compound & space group & system & functional & remark & formation enthalpy [eV] \\
\hline
Sr₄Ti₄O₁₁ & #25 & neutral Sr vacancy (site 1 of 4), vs. pure elements, 38 atoms/cell & DFT-r2SCAN & doubtful: it includes the strain energy of another functional's geometry & 3.4 \\
Ga₅AlAs₅Sb & #6 & neutral F in an interstitial position, vs. pure elements, 24 atoms/cell & DFT-PBEsol & - & -2.5 \\